DFT results

CaMg3Ga2 (#71)
functional: r²SCAN
remark: metallic, and in good metals electrons carry most of the heat
B/G ratio: 1.37
longitudinal speed of sound: 5.35 km/s
speed of sound (transverse waves): 3.26 km/s
v_m: 3.60 km/s
θ_Debye: 379 K
κ_min: 0.83 W/mK

BaCuB2O5 (#5)
functional: r²SCAN
B/G ratio: 2.37
longitudinal speed of sound: 4.78 km/s
speed of sound (transverse waves): 2.48 km/s
v_m: 2.78 km/s
θ_Debye: 350 K
κ_min: 0.97 W/mK